r²SCAN run on ZnPtPd₁₄ in #123 finished: modulus of the Pd atomic spin moment with SO coupling = 0.27 μB, modulus of the Pt atomic spin moment with SO coupling = 0.33 μB, net spin magnetisation including spin-orbit coupling = 3.97 μB per formula unit
r²SCAN run on CrRh12Ir3 in P4/mmm finished: modulus of the Cr atomic spin moment with SO coupling = 2.70 μB, net spin magnetisation including spin-orbit coupling = 1.30 μB per formula unit
r2SCAN+rVV10 run on VTe₃ in #11 finished: modulus of the V atomic spin moment with SO coupling = 1.80 μB
r²SCAN run on NpSr₂Rb₂O₆ in #12 finished: modulus of the Np atomic spin moment with SO coupling = 0.95 μB, net spin magnetisation including spin-orbit coupling = 0.95 μB per formula unit
r2SCAN+rVV10 run on PbEu2I6 in R-3m finished: modulus of the Eu atomic spin moment with SO coupling = 6.89 μB, net spin magnetisation including spin-orbit coupling = 13.92 μB per formula unit
r2SCAN+U+rVV10 run on FeHgCl₂ in #12 finished: modulus of the Fe atomic spin moment with SO coupling = 3.61 μB
r2SCAN+U run on NbCrRa₂O₆ in #225 finished: modulus of the Cr atomic spin moment with SO coupling = 2.47 μB
r2SCAN+rVV10 run on Ba2UTe4 in Pbam finished: modulus of the U atomic spin moment with SO coupling = 2.05 μB